With r²SCAN, we obtain for La$_{2}$AlSn$_{8}$ (space group P4/mmm) a real part of the relative permittivity at 633 nm of -19 and an ε″(633 nm) of 21.
With PBEsol, we obtain for PtPdNi$_{5}$ (space group Imm2) an average DOS within approximately ±0.2 eV of the Fermi level of 1.610 states/eV per atom, a spin polarisation in the vicinity of the Fermi level of -72.25 % and a max. atomic spin moment m$_{s}$ of 0.708 μB.
Calculations on TlTaWO$_{6}$ (space group Ima2) with HSE06 yield a theoretical bandgap of 4.69 eV.
Calculations on a (0 1 0)-oriented pyroxene-type BiGaO$_{3}$ surface with r2SCAN+rVV10 (remark: may be polar) yield a surface energy γ of 2.20 J m⁻².
With HSE06, we obtain for Zn$_{4}$OTe$_{3}$ (space group P-43m) a V/N of 23.7 Å³ per atom.
With PBEsol, we obtain for CaTl$_{2}$Po$_{4}$ (space group I4/mmm) an average DOS within approximately ±0.2 eV of the Fermi level of 0.507 states/eV per atom.
With r2SCAN+rVV10, we obtain for C$_{6}$H$_{8}$BrNO (space group P2$_{1}$/c) a m$_{h}$* along a of 1.9 m_e, a hole effective mass along [010] of 3.4 m_e and an effective mass of holes along c* of 48 m_e.
Calculations on HfVIr (space group Cmcm) with r²SCAN yield a ΔE$_{f}$ of -0.77 eV atom⁻¹.
Calculations on AuV2S4 (space group Imm2) with r²SCAN yield a closest Au–S contact distance of 2.29 Å and a closest V–S contact distance of 2.36 Å.
Calculations on P vacancy in CdIn4P4Se (space group R3m) (site 3a at 0 0 0.05) with DD-RSH-CAM (remark: further charges may be stable) yield an E(3+/+) - E$_{VBM}$ of 0.40 eV, an E$_{CBM}$ - E(3+/+) of 0.94 eV, an E(+/−) - E$_{VBM}$ of 1.27 eV and an E$_{CBM}$ - E(+/−) of 0.07 eV.
Calculations on BaZrV$_{2}$O$_{8}$ (space group P-3m1) with r2SCAN shifted to the HSE06 gap yield a n$_{⊥c}$ (λ = 589 nm) of 1.96 and a refractive index for 589 nm light polarised parallel to the c-axis of 2.03.
With HSE06, we obtain for a (10-14)-oriented La$_{3}$Mn$_{2}$Sb$_{3}$O$_{14}$ surface (space group R-3m) (a half-occupied layer of O termination above La$_{2}$Sb$_{2}$O$_{6}$, from the bulk band edges) a surface ionisation energy of 6.24 eV.
With r2SCAN+rVV10 with HSE06 band edges, we obtain for a film of tetragonal HfSiS(001) on ferroelectric orthorhombic ZrO$_{2}$(100) (remark: this method failed a lab check: a barrier's change between two metals on one substrate) a Schottky barrier height for electrons of 1.09 eV and a Schottky barrier height for holes of 4.41 eV.
With r²SCAN, we obtain for Ca(SCN)2 (space group C2/c) a c$_{V}$(298 K) of 0.824 J g⁻¹ K⁻¹.
Calculations on Al$_\text{Zn}$ in LiNbO3-type ZnGeO$_{3}$ (in the growth limit that most favours this defect) with r2SCAN with HSE06 band edges (remark: further charges may be stable) yield a formation energy (charge +1, Fermi level at VBM) of -2.80 eV and a formation energy (charge 0, Fermi level at VBM) of 0.86 eV.
Calculations on Zr$_{2}$MnAl$_{3}$ (space group P6$_{3}$/mmc) with r²SCAN yield a V/N of 17.5 Å³ per atom.